Compound	Space group	Method	Remark	Volume of the unit cell (16 atoms) [Å³]
orthorhombic PdFe5B2	Immm	HISS	doubtful: it relaxed to a cell whose proportions differ from the given one's by over 8%	188.5